1. Zr6RhAs2 (P-62m, hexagonal): DFT (r2SCAN) distance to the convex hull 24 meV per atom, cohesive energy 5.93 eV/atom, density of states at the Fermi energy 0.75 per eV per atom, bare Sommerfeld coefficient 15.93 mJ/(mol K²), density 7.40 g cm⁻³
2. Ba4Ni (Pm-3m, cubic): DFT (r2SCAN) distance to the convex hull 74 meV per atom, cohesive energy 2.49 eV/atom, density of states at the Fermi energy 0.86 per eV per atom, bare Sommerfeld coefficient 10.15 mJ/(mol K²), density 3.98 g cm⁻³
3. Y2Pd9Sb3 (C2/c): DFT (r2SCAN) distance to the convex hull 15 meV per atom, cohesive energy 4.50 eV/atom, density of states at the Fermi energy 0.38 per eV per atom, bare Sommerfeld coefficient 12.6 mJ/(mol K²), density 9.78 g cm⁻³, spin-orbit-corrected formation energy per atom -0.728 eV/atom
4. TlNp2Br8 (P-1): r²SCAN+rVV10 distance to the convex hull 24 meV per atom, cohesive energy 3.80 eV/atom, density of states at the Fermi energy 0.40 per eV per atom, bare Sommerfeld coefficient 10.2 mJ/(mol K²), density 6.66 g cm⁻³, spin-orbit-corrected formation energy per atom -1.573 eV/atom
5. LaY2Ru (Cmcm, orthorhombic): DFT (r2SCAN) distance to the convex hull 38 meV per atom, cohesive energy 4.87 eV/atom, density of states at the Fermi energy 0.96 per eV per atom, bare Sommerfeld coefficient 9.08 mJ/(mol K²), density 6.04 g cm⁻³
6. Y3Mn2Sn7 (Cmmm, orthorhombic): DFT (r2SCAN) distance to the convex hull 147 meV per atom, cohesive energy 3.82 eV/atom, density of states at the Fermi energy 0.55 per eV per atom, bare Sommerfeld coefficient 15.6 mJ/(mol K²), density 6.75 g cm⁻³, spin-orbit-corrected formation energy per atom -0.348 eV/atom
7. BaLa4S6 (Cmcm): r²SCAN+rVV10 distance to the convex hull 41 meV per atom, cohesive energy 5.88 eV/atom, density of states at the Fermi energy 0.33 per eV per atom, bare Sommerfeld coefficient 8.5 mJ/(mol K²), density 4.84 g cm⁻³
8. Fe3Co5 (R-3m, rhombohedral): DFT (r2SCAN) distance to the convex hull 19 meV per atom, cohesive energy 4.85 eV/atom, density of states at the Fermi energy 0.74 per eV per atom, bare Sommerfeld coefficient 14.00 mJ/(mol K²), density 8.50 g cm⁻³
9. La5Co3 (P-1): DFT (r2SCAN) distance to the convex hull 95 meV per atom, cohesive energy 4.20 eV/atom, density of states at the Fermi energy 0.80 per eV per atom, bare Sommerfeld coefficient 15.12 mJ/(mol K²), density 6.80 g cm⁻³
10. Sc6Ga5Al (Immm, orthorhombic): DFT (r2SCAN) distance to the convex hull 58 meV per atom, cohesive energy 4.10 eV/atom, density of states at the Fermi energy 0.40 per eV per atom, bare Sommerfeld coefficient 11.3 mJ/(mol K²), density 4.77 g cm⁻³
11. PdIrBr6 (C2/m, monoclinic): r²SCAN+rVV10 distance to the convex hull 71 meV per atom, cohesive energy 2.92 eV/atom, density of states at the Fermi energy 0.58 per eV per atom, bare Sommerfeld coefficient 10.88 mJ/(mol K²), density 6.04 g cm⁻³, spin-orbit-corrected formation energy per atom -0.308 eV/atom
12. ZrNiAl5 (P4/mmm, tetragonal): DFT (r2SCAN) distance to the convex hull 21 meV per atom, cohesive energy 4.55 eV/atom, density of states at the Fermi energy 0.31 per eV per atom, bare Sommerfeld coefficient 5.18 mJ/(mol K²), density 4.20 g cm⁻³
13. Ta4Nb4Au (I4/mmm, tetragonal): DFT (r2SCAN) distance to the convex hull 3 meV per atom, cohesive energy 6.85 eV/atom, density of states at the Fermi energy 0.78 per eV per atom, bare Sommerfeld coefficient 16.47 mJ/(mol K²), density 13.33 g cm⁻³, spin-orbit-corrected formation energy per atom -0.087 eV/atom
14. Ti3RhC (Imma, orthorhombic): DFT (r2SCAN) distance to the convex hull 68 meV per atom, cohesive energy 6.17 eV/atom, density of states at the Fermi energy 0.67 per eV per atom, bare Sommerfeld coefficient 7.90 mJ/(mol K²), density 6.12 g cm⁻³
15. Nb2Fe3Ir (P63/mmc, hexagonal): DFT (r2SCAN) distance to the convex hull 54 meV per atom, cohesive energy 5.87 eV/atom, density of states at the Fermi energy 0.87 per eV per atom, bare Sommerfeld coefficient 12.30 mJ/(mol K²), density 10.57 g cm⁻³, spin-orbit-corrected formation energy per atom -0.214 eV/atom
16. LaWMoSi2C (Pmmm, orthorhombic): DFT (r2SCAN) distance to the convex hull 8 meV per atom, cohesive energy 6.21 eV/atom, density of states at the Fermi energy 0.40 per eV per atom, bare Sommerfeld coefficient 5.64 mJ/(mol K²), density 8.23 g cm⁻³, spin-orbit-corrected formation energy per atom -0.462 eV/atom
17. Ta2TeSe2 (C2/m, monoclinic): r²SCAN+rVV10 distance to the convex hull 41 meV per atom, cohesive energy 5.60 eV/atom, density of states at the Fermi energy 0.39 per eV per atom, bare Sommerfeld coefficient 4.60 mJ/(mol K²), density 9.19 g cm⁻³, spin-orbit-corrected formation energy per atom -0.690 eV/atom
18. Ca3AgAu (Pm, monoclinic): DFT (r2SCAN) distance to the convex hull 100 meV per atom, cohesive energy 2.93 eV/atom, density of states at the Fermi energy 0.57 per eV per atom, bare Sommerfeld coefficient 6.75 mJ/(mol K²), density 4.69 g cm⁻³, spin-orbit-corrected formation energy per atom -0.423 eV/atom
19. Zr2Rh3Cd (P-3m1, trigonal): DFT (r2SCAN) distance to the convex hull 0.0 meV per atom, cohesive energy 5.56 eV/atom, density of states at the Fermi energy 0.76 per eV per atom, bare Sommerfeld coefficient 10.74 mJ/(mol K²), density 9.79 g cm⁻³
20. ErBe13 (Fm-3c, cubic): DFT (r2SCAN) distance to the convex hull 0.0 meV per atom, density of states at the Fermi energy 0.17 per eV per atom, bare Sommerfeld coefficient 5.7 mJ/(mol K²), density 3.62 g cm⁻³; vs observed: density 3.543 g/cm³ (X-ray density)
21. Ba6Pt3Bi (P21/m, monoclinic): DFT (r2SCAN) distance to the convex hull 37 meV per atom, cohesive energy 4.01 eV/atom, density of states at the Fermi energy 0.49 per eV per atom, bare Sommerfeld coefficient 11.6 mJ/(mol K²), density 6.89 g cm⁻³, spin-orbit-corrected formation energy per atom -0.808 eV/atom
22. W2CoPt8 (C2/m): DFT (r2SCAN) distance to the convex hull 63 meV per atom, cohesive energy 6.21 eV/atom, density of states at the Fermi energy 0.74 per eV per atom, bare Sommerfeld coefficient 19.2 mJ/(mol K²), density 19.95 g cm⁻³, spin-orbit-corrected formation energy per atom -0.179 eV/atom
23. La6Zn2N (P21/c, monoclinic): DFT (r2SCAN) distance to the convex hull 54 meV per atom, cohesive energy 3.95 eV/atom, density of states at the Fermi energy 0.77 per eV per atom, bare Sommerfeld coefficient 16.29 mJ/(mol K²), density 6.11 g cm⁻³
24. Pd6Sn2Te (P-62m, hexagonal): DFT (r2SCAN) distance to the convex hull 66 meV per atom, cohesive energy 4.13 eV/atom, density of states at the Fermi energy 0.33 per eV per atom, bare Sommerfeld coefficient 7.02 mJ/(mol K²), density 10.69 g cm⁻³, spin-orbit-corrected formation energy per atom -0.411 eV/atom
25. Au4SnBi (F-43m, cubic): DFT (r2SCAN) distance to the convex hull 83 meV per atom, cohesive energy 3.17 eV/atom, density of states at the Fermi energy 0.29 per eV per atom, bare Sommerfeld coefficient 4.14 mJ/(mol K²), density 14.57 g cm⁻³, spin-orbit-corrected formation energy per atom 0.058 eV/atom
26. Pd3Se4 (Fd-3m, cubic): DFT (r2SCAN) distance to the convex hull 36 meV per atom, cohesive energy 3.53 eV/atom, density of states at the Fermi energy 0.46 per eV per atom, bare Sommerfeld coefficient 7.56 mJ/(mol K²), density 7.19 g cm⁻³
27. ZrRhPd2 (P4/mmm, tetragonal): DFT (r2SCAN) distance to the convex hull 28 meV per atom, cohesive energy 5.62 eV/atom, density of states at the Fermi energy 0.71 per eV per atom, bare Sommerfeld coefficient 6.68 mJ/(mol K²), density 10.76 g cm⁻³
28. Rh3Zn2Si2 (R-3m, rhombohedral): DFT (r2SCAN) distance to the convex hull 72 meV per atom, cohesive energy 4.70 eV/atom, density of states at the Fermi energy 0.45 per eV per atom, bare Sommerfeld coefficient 7.42 mJ/(mol K²), density 8.37 g cm⁻³
29. TiCoIr2 (P4/mmm, tetragonal): DFT (r2SCAN) distance to the convex hull 38 meV per atom, cohesive energy 6.52 eV/atom, density of states at the Fermi energy 0.73 per eV per atom, bare Sommerfeld coefficient 6.88 mJ/(mol K²), density 15.08 g cm⁻³, spin-orbit-corrected formation energy per atom -0.603 eV/atom
30. Ag5Ga4 (I4/mmm, tetragonal): DFT (r2SCAN) distance to the convex hull 101 meV per atom, cohesive energy 2.77 eV/atom, density of states at the Fermi energy 0.32 per eV per atom, bare Sommerfeld coefficient 6.75 mJ/(mol K²), density 8.70 g cm⁻³
31. ZrCu4In (F-43m, cubic): DFT (r2SCAN) distance to the convex hull 27 meV per atom, cohesive energy 4.10 eV/atom, density of states at the Fermi energy 0.53 per eV per atom, bare Sommerfeld coefficient 7.50 mJ/(mol K²), density 8.76 g cm⁻³
32. FrZn3F9 (P6/mmm, hexagonal): DFT (r2SCAN) distance to the convex hull 0.0 meV per atom, density of states at the Fermi energy 0.37 per eV per atom, bare Sommerfeld coefficient 11.3 mJ/(mol K²), density 5.30 g cm⁻³, spin-orbit-corrected formation energy per atom -2.287 eV/atom